DFT results

BiCu2Br6 in P-1
functional: r²SCAN+U+rVV10
volume: 29.2 Å³/atom

CaCu3PdZn2 in Fmm2
functional: GGA-PBEsol
volume: 14.8 Å³/atom